Compound & Symmetry & Functional & Result \\
\hline
PdPtTeO6 & P312, trigonal & r2SCAN meta-GGA & energy above the convex hull of competing phases 17 meV atom⁻¹ \\
Li2Fe11Pd3N4 & Pmmm, orthorhombic & r2SCAN meta-GGA & energy above the convex hull of competing phases 21 meV atom⁻¹; total density of states (TDOS) at EF 0.33 per eV per atom \\
K4ZnP2 & R-3m, rhombohedral & r2SCAN meta-GGA & energy above the convex hull of competing phases -75 meV atom⁻¹ \\
NaNbSe2 & P63/mmc, hexagonal & r2SCAN meta-GGA & energy above the convex hull of competing phases -31 meV atom⁻¹; atomisation energy per atom 4.34 eV per atom \\
Ag3NiF6 & P21/c, monoclinic & r2SCAN+U & energy above the convex hull of competing phases 9 meV atom⁻¹ \\